DFT results

Lu2AgCuTe4 (P-4) by r2SCAN+rVV10 -> V/N 27.3 Å³ per atom